According to r2SCAN+U+rVV10, RbMnFe$_2$Cl$_8$ in C2/m has a volume of 27.0 Å³/atom.
According to PBEsol, Cu2HgPbS2Te2 in Fmm2 has a density of states within about 0.2 eV of the Fermi level of 0.441 states/eV per atom, a shear modulus (Hill average) of 14.26 GPa, a Young's modulus (Hill average) of 39.46 GPa, a Poisson's ratio (Hill average) of 0.384, a longitudinal speed of sound in a polycrystal of 3.318 km/s and a transverse speed of sound in a polycrystal of 1.439 km/s.